Calculated properties

With hybrid DFT (HSE06), we obtain for SrLa₃Mn₄O₁₂ (space group Im-3m) a calculated E_g (one spin channel) of 4.52 eV.